Compound & Symmetry & Method & Remark & Result \\
\hline
L12 PtFe$_{3}$ & #221 & r2SCAN meta-GGA & - & cell volume V (Z = 1) 52.62 Å³ \\
triclinic AuAgBaSiTe$_{3}$Se & #1 & PET-OMat-S (machine-learned potential) & - & cell volume V (Z = 1) 258.6 Å³ \\
rhombohedral cesium dibromoiodate(I) (CsIBr$_{2}$) & #166 & HSE06 hybrid DFT & - & cell volume V (hexagonal axes) 511.5 Å³; number of atoms in the cell 12; volume per atom 42.62 Å³ \\
tetragonal La$_{5}$NS$_{4}$ & #139 & PET-OMat-S (machine-learned potential) & - & cell volume V 484.5 Å³; number of atoms in the cell 20 \\
tetragonal Bi$_{4}$CuRh$_{3}$Sr$_{2}$ & #115 & r2SCAN+rVV10 & - & cell volume V 239.2 Å³; number of formula units Z 1 \\
InGaAs2 & Pmn21 & CHGNet 0.3.0 (machine-learned potential) & - & cell volume V 213.6 Å³; number of atoms in the cell 8; volume per atom 26.70 Å³ \\
Hf2WAg & P4/mmm & rev-vdW-DF2 & - & cell volume V 75.32 Å³; number of formula units Z 1 \\
tetragonal Ni$_{3}$Co & #129 & HSE06 hybrid DFT & doubtful: the cell isn't fully relaxed & cell volume V (Z = 2) 89.82 Å³; volume per atom 11.23 Å³ \\
monoclinic Hf$_{8}$Sc$_{17}$CsSe$_{28}$S$_{14}$ & #12 & r2SCAN+rVV10 & - & cell volume V 3563 Å³; number of atoms in the cell 136; volume per atom 26.20 Å³ \\
orthorhombic perovskite CoCaO$_{3}$ & #62 & r2SCAN meta-GGA & - & cell volume V (20 atoms) 209.8 Å³ \\
tetragonal NiCoTa$_{4}$ & #97 & PET-OMat-S (machine-learned potential) & - & cell volume V (Z = 2) 186.8 Å³ \\
tetragonal La$_{2}$Mg & #123 & DFT (PBEsol) & - & cell volume V 187.8 Å³; number of formula units Z 2; volume per atom 31.30 Å³ \\